Calculated properties

Crystal; Space group; Case; Functional; Remark; Result
indium gallium zinc oxide InGaZnO₄; No. 10; Sn_Ga-V_Zn associate, alloy with ordered site occupancy; DFT-HSE06; "the host may rearrange around Sn_Ga–v_Zn(+2); a lower state of Sn_Ga–v_Zn(+2) may be missing"; "transition level (-1/+2) above Ev 0.96 eV; transition level (-1/+2) below Ec 2.02 eV"
h-BN; P63/mmc; C on B's site next to a vacancy of B; DFT-r2SCAN; -; "acceptor level (-1/0) above Ev 2.10 eV; double acceptor level (-2/-1) above Ev 3.64 eV"
BeCN₂; No. 122; S_N; r²SCAN with HSE06 band edges; -; "transition level (-1/+1) above Ev 2.92 eV; transition level (-1/+1) below Ec 2.88 eV; double acceptor level (-2/-1) above Ev 5.03 eV; double acceptor level (-2/-1) below Ec 0.78 eV; triple acceptor level (-3/-2) above Ev 5.20 eV; triple acceptor level (-3/-2) below Ec 0.61 eV"
silver magnesium indium selenide AgMg₂InSe₄; No. 121; V_Se; DFT-HSE06; further charges may be stable; "transition level (0/+2) above Ev 1.00 eV; transition level (0/+2) below Ec 1.21 eV"
ordered BeTe₀.₆Se₀.₄; No. 119; Seᵢ; r²SCAN with HSE06 band edges; -; "transition level (-2/0) above Ev 2.52 eV; transition level (-2/0) below Ec 0.14 eV"
BaTe2; I4/mcm; Sb on Te's site; DD-RSH-CAM; -; "acceptor level (-1/0) above Ev 0.35 eV; acceptor level (-1/0) below Ec 0.98 eV"
gamma-LiBO₂; -; Be_B; r²SCAN with HSE06 band edges; -; "acceptor level (-1/0) above Ev 1.97 eV; acceptor level (-1/0) below Ec 7.24 eV"
chalcopyrite AgAlSe₂; No. 122; Mn_Al; DFT-HSE06; -; "donor level (0/+1) above Ev 0.04 eV; donor level (0/+1) below Ec 2.26 eV; acceptor level (-1/0) above Ev 0.50 eV; acceptor level (-1/0) below Ec 1.80 eV"
Cd2(SO4)(OH)2; C2/c; V on Cd's site; DFT-HSE06; -; "double donor level (+1/+2) above Ev 0.80 eV; double donor level (+1/+2) below Ec 3.77 eV; donor level (0/+1) above Ev 3.33 eV; donor level (0/+1) below Ec 1.25 eV"
non-crystalline O-Y (40 at.% Y, balance O); -; Nb_Y, averaged over sites; DFT-HSE06; "this method failed its lab check; a learned potential made the glass"; "transition level (-1/+1) above Ev 4.45 eV; transition level (-1/+1) below Ec 0.75 eV"
HfZrO4; Pc; Ta on Hf's site, an ordered alloy; PBE0; some electrons of Ta_Hf(-3) may be the host's own; transition level (-3/-1) above Ev 5.54 eV
CdIn₂GeAs₄; No. 121; O_As; r²SCAN+rVV10 with HSE06 band edges; -; "donor level (0/+1) above Ev 0.46 eV; donor level (0/+1) below Ec 0.00 eV"
BaPdTeO₆; No. 149; Pd_Te; DFT-HSE06; -; "donor level (0/+1) above Ev 0.50 eV; donor level (0/+1) below Ec 2.82 eV; acceptor level (-1/0) above Ev 1.24 eV; acceptor level (-1/0) below Ec 2.08 eV; double acceptor level (-2/-1) above Ev 2.11 eV; double acceptor level (-2/-1) below Ec 1.21 eV"
SrZn₂(AsO₄)₂; No. 14; V_As, 4e site (0.45, 0.7, 0.06); DD-RSH-CAM; -; "triple donor level (+2/+3) above Ev 0.01 eV; triple donor level (+2/+3) below Ec 7.69 eV; acceptor level (-1/0) above Ev 4.61 eV; acceptor level (-1/0) below Ec 3.09 eV; transition level (-3/-1) above Ev 5.61 eV; transition level (-3/-1) below Ec 2.09 eV"
C₆H₄CsNO₃; No. 14; F_O, 4e site (0.14, 0.49, 0.16); DFT-HSE06; -; "donor level (0/+1) above Ev 2.03 eV; donor level (0/+1) below Ec 1.74 eV"
MgAl₂O₄ spinel; No. 227; V_Mg; r²SCAN with HSE06 band edges; -; "double acceptor level (-2/-1) above Ev 2.92 eV; double acceptor level (-2/-1) below Ec 4.26 eV"
4H-SiC; P63mc; B on Si's site next to Sc on Si's site; DFT-r2SCAN; at or just beyond a band edge in HSE06; donor level (0/+1) above Ev -0.20 eV
RbKS; Pnma; K vacancy; r²SCAN+rVV10 with HSE06 band edges; further charges may be stable; "acceptor level (-1/0) above Ev 0.96 eV; acceptor level (-1/0) below Ec 2.45 eV"
BaZr(BO₃)₂; No. 148; N_O; DFT-HSE06; -; "donor level (0/+1) above Ev 1.15 eV; donor level (0/+1) below Ec 4.91 eV; acceptor level (-1/0) above Ev 2.43 eV; acceptor level (-1/0) below Ec 3.62 eV"
BaGeSiS4; P21/m; Ga on Ge's site; r²SCAN+rVV10 with HSE06 band edges; -; "transition level (-1/+1) above Ev 1.68 eV; transition level (-1/+1) below Ec 1.72 eV"
strontium bismuth iodide Sr₄BiI₅; No. 12; Li_Sr, Wyckoff site 4i, x = 0.5, y = 0, z = 0.76; DFT-HSE06; further charges may be stable; "acceptor level (-1/0) above Ev 0.31 eV; acceptor level (-1/0) below Ec 1.68 eV"
B-Ta2O5; C2/c; interstitial Cl; DD-RSH-CAM; -; "transition level (-1/+1) above Ev 3.46 eV; transition level (-1/+1) below Ec 2.25 eV"
Y2Se3; Fddd; Hf on Y's site, site 16g at 0.12 0.12 0.04; r²SCAN+rVV10 with HSE06 band edges; -; "donor level (0/+1) above Ev 2.05 eV; donor level (0/+1) below Ec 0.03 eV"
ordered Ga₀.₅Al₁.₅O₃; No. 2; V_Al, Wyckoff site 2i, x = 0.32, y = 0.08, z = 0.68; DFT-HSE06; further charges may be stable; "triple acceptor level (-3/-2) above Ev 2.22 eV; triple acceptor level (-3/-2) below Ec 3.58 eV"
SiSe2; I4/mcm; Se vacancy; DD-RSH-CAM; -; "acceptor level (-1/0) above Ev 3.03 eV; acceptor level (-1/0) below Ec 0.26 eV"
ordered Ba₀.₅Ca₀.₅O; No. 62; Ce_Ca; DFT-HSE06; further charges may be stable; "double donor level (+1/+2) above Ev 2.20 eV; double donor level (+1/+2) below Ec 2.07 eV; donor level (0/+1) above Ev 4.03 eV; donor level (0/+1) below Ec 0.24 eV"
bismuth gallium sulfide Bi₃GaS₆; No. 36; Sn_Bi, 8b site (0.19, 0.4, 0.07); DFT-HSE06; -; "transition level (-1/+1) above Ev 1.10 eV; transition level (-1/+1) below Ec 1.04 eV"
ordered MgSn₀.₅Si₀.₅As₂; No. 82; Al_Si; r²SCAN+rVV10 with HSE06 band edges; -; "acceptor level (-1/0) above Ev 0.07 eV; acceptor level (-1/0) below Ec 1.82 eV"
BiInTeS2; P21/m; N on Te's site; DFT-HSE06; -; "transition level (-1/+1) above Ev 0.52 eV; transition level (-1/+1) below Ec 1.09 eV"
double perovskite Ba₂ScSbO₆; -; V_Ba; r²SCAN with HSE06 band edges; further charges may be stable; "double acceptor level (-2/-1) above Ev 0.76 eV; double acceptor level (-2/-1) below Ec 4.59 eV"
magnesium tungsten nitride Mg₃WN₄; No. 31; Co_Mg, 4b site (0.25, 0.33, 0.5); DD-RSH-CAM; -; "donor level (0/+1) above Ev 1.23 eV; donor level (0/+1) below Ec 4.34 eV; acceptor level (-1/0) above Ev 5.28 eV; acceptor level (-1/0) below Ec 0.29 eV"
non-crystalline O-Hf (33.3 at.% Hf, balance O); -; Agᵢ, averaged over sites; DFT-HSE06; "this method failed its lab check; a learned potential made the glass"; "double donor level (+1/+2) above Ev 0.78 eV; double donor level (+1/+2) below Ec 4.84 eV; donor level (0/+1) above Ev 4.46 eV; donor level (0/+1) below Ec 1.15 eV"